Calculated properties

- a-Mg0.6Si0.4O1.2N0.13/4H-SiC heterojunction: r2SCAN with hybrid band edges (remark: a learned potential made the glass) valence band offset (barrier for holes from 4H-SiC into Mg0.6Si0.4O1.2N0.13) 1.77 eV